Calculated properties

Q: What does PBEsol give for BaTl2Se2O8 (R-3m)?
A: The unit cell volume (hexagonal axes) is 652.5 Å³ and the number of atoms in the cell is 39.

Q: What does LAK give for ZnHfO3 (R-3)?
A: The unit cell volume (hexagonal axes) is 353.6 Å³ and the number of formula units Z is 6.

Q: What does r2SCAN give for HfZrNb2O8 (Cm)?
A: The unit-cell volume (24 atoms) is 317.8 Å³.

Q: What does r2SCAN give for Ni4Zn5As4 (P-43m)?
A: The unit cell volume (13 atoms) is 188.1 Å³.

Q: What does r2SCAN+rVV10 give for MgCd3Te4 (P-43m)?
A: The unit cell volume is 274.2 Å³ and the number of formula units Z is 1.

Task: estimate the r2SCAN result for WMoC (R3m).
Answer: volume of the unit cell (hexagonal axes, Z = 3) 111.3 Å³

Task: estimate the PBEsol result for LiMgBN2 (I-4m2).
Answer: volume of the conventional unit cell 126.2 Å³ and number of atoms in the cell 10

Q: What does PBEsol give for SrCd2Ga2 (I4/mmm)?
A: The cell volume V (10 atoms) is 227.6 Å³.

Q: What does r2SCAN give for Sc4N (R-3m)?
A: The unit-cell volume (hexagonal axes, 15 atoms) is 291.3 Å³.

Q: What does r2SCAN give for V7Cr (I4/mmm)?
A: The volume of the conventional unit cell (Z = 2) is 208.0 Å³.

Task: estimate the HSEsol result for RaAu2Cl6 (Immm).
Answer: volume of the unit cell 496.6 Å³, number of formula units Z 2 and volume per atom 27.59 Å³

Q: What does rev-vdW-DF2 give for HfSSe (P3m1)?
A: The unit cell volume is 70.76 Å³ and the number of atoms in the cell is 3.

Q: What does PET-OMat-S (machine-learned potential) give for CoCu2Al3 (P3m1)?
A: The cell volume V is 80.12 Å³ and the number of atoms in the cell is 6.

Q: What does r2SCAN give for Y2V2CSi2 (C2/m)?
A: The unit-cell volume is 236.8 Å³, the number of formula units Z is 2 and the volume per atom is 16.91 Å³.

Task: estimate the LAK result for monoclinic TlGaSe2.
Answer: cell volume (Z = 16) 1946 Å³

Task: estimate the revPBE+D3(BJ) result for Hg3Cd (P63/mmc).
Answer: volume of the conventional unit cell 184.4 Å³ and number of atoms in the cell 8

Q: What does rev-vdW-DF2 give for NbPtSe2Te2 (P-3m1)?
A: The volume of the unit cell is 142.7 Å³, the number of formula units Z is 1 and the volume per atom is 23.78 Å³.

Q: What does r2SCAN give for V3RuCN (C2)?
A: The unit cell volume (Z = 2) is 128.1 Å³.

Task: estimate the r2SCAN result for IrPTe (P213).
Answer: cell volume V (12 atoms) 223.0 Å³ and volume per atom 18.58 Å³

Q: What does GAM give for Co2In3 (P-3m1)?
A: The unit-cell volume is 93.91 Å³ and the number of formula units Z is 1.

Task: estimate the r2SCAN+rVV10 result for C10H12F8 (P21/c).
Answer: unit-cell volume (Z = 2) 507.6 Å³ and volume per atom 8.460 Å³

Task: estimate the PBE result for CsNa (F-43m).
Answer: cell volume (8 atoms) 932.7 Å³

Q: What does r2SCAN+SOC give for WSi2C3 (Imm2)?
A: The volume of the conventional unit cell (12 atoms) is 134.5 Å³.

Task: estimate the PBEsol result for Pb2FeTaO6 (Pmm2) (remark: not the ground state).
Answer: unit cell volume 126.0 Å³ and number of formula units Z 1

Q: What does PBEsol give for NiZn2O3 (Cm) (remark: not the ground state)?
A: The conventional cell volume is 138.7 Å³ and the number of atoms in the cell is 12.

Q: What does r2SCAN+U give for Nd14O20Se (P-3)?
A: The unit cell volume (Z = 1) is 566.3 Å³.

Q: What does r2SCAN give for Zn2ScAl3O8 (Cm)?
A: The unit cell volume is 286.9 Å³, the number of atoms in the cell is 28 and the volume per atom is 10.25 Å³.

Q: What does r2SCAN give for ErTa3S6 (P6322)?
A: The cell volume V is 394.8 Å³ and the number of formula units Z is 2.

Task: estimate the BLYP result for MgInAlO4 (Imma).
Answer: unit cell volume 336.7 Å³, number of atoms in the cell 28 and volume per atom 12.03 Å³

Q: What does PBEsol give for Al4HfZrC5 (R3m)?
A: The volume of the conventional unit cell (hexagonal axes) is 389.2 Å³, the number of atoms in the cell is 33 and the volume per atom is 11.79 Å³.

Task: estimate the r2SCAN result for Mg2In5Ga2 (P-1).
Answer: unit cell volume (9 atoms) 213.8 Å³ and volume per atom 23.76 Å³

Task: estimate the LDA result for CaCdBr4 (P2/m).
Answer: unit cell volume (6 atoms) 170.9 Å³